HSE06 predicts that MnRbP₃O₉ (space group Pnma, #62) has a max. abs. magnetic moment per Mn atom (within atomic spheres) of 4.27 μ_B. HSE06 predicts that RhCu₂Ac₃O₉ (space group C2/m, #12) has a max. abs. magnetic moment per Cu atom (within atomic spheres) of 0.87 μ_B, a max. abs. magnetic moment per Rh atom (within atomic spheres) of 0.62 μ_B and a max. abs. magnetic moment per O atom (within atomic spheres) of 0.31 μ_B. HSE06 gives SnTiSe (space group P4/nmm, #129) a max. abs. magnetic moment per Ti atom (within atomic spheres) of 0.41 μ_B. HSE06 predicts that CrGaF₃ (space group P-1, #2) has a max. abs. magnetic moment per Cr atom (within atomic spheres) of 2.94 μ_B. HSE06 predicts that FeBr₂Cl (space group Imm2, #44) has a max. abs. magnetic moment per Fe atom (within atomic spheres) of 3.88 μ_B, a max. abs. magnetic moment per Cl atom (within atomic spheres) of 0.20 μ_B and a max. abs. magnetic moment per Br atom (within atomic spheres) of 0.19 μ_B. HSE06 predicts that Pb2Mn2CrO9 (space group P-1) has a max. abs. magnetic moment per Mn atom (within atomic spheres) of 2.61 μ_B. HSE06 predicts that InZnSr₂O₅ (space group Cmc2₁, #36) has a max. abs. magnetic moment per O atom (within atomic spheres) of 0.54 μ_B. HSE06 gives MnCuO₃F (space group Imma, #74) a max. abs. magnetic moment per Mn atom (within atomic spheres) of 2.56 μ_B. HSE06 gives ZnMnF6 (space group R-3) a max. abs. magnetic moment per Mn atom (within atomic spheres) of 2.54 μ_B. HSE06 predicts that BaAgCdCl6 (space group C2) has a max. abs. magnetic moment per Ag atom (within atomic spheres) of 0.43 μ_B and a max. abs. magnetic moment per Cl atom (within atomic spheres) of 0.12 μ_B. HSE06 predicts that In2IrO6 (space group P42/mnm) has a max. abs. magnetic moment per Ir atom (within atomic spheres) of 0.42 μ_B. HSE06 gives BaMnS₂O₈ (space group R-3, #148) a max. abs. magnetic moment per Mn atom (within atomic spheres) of 4.33 μ_B.